DFT results

We ran r2SCAN meta-GGA on salesite CuIO4H and found that its max. atomic moment is 0.66 Bohr magnetons, its magnetization is 0.00 T and its energy gain of the FM state over the most stable alternative spin configuration is -22 meV per magnetic atom.

We ran r2SCAN meta-GGA on GaPdMg (Pnma) and found that its shear modulus is 33 GPa and its Young's modulus (Y) is 89 GPa.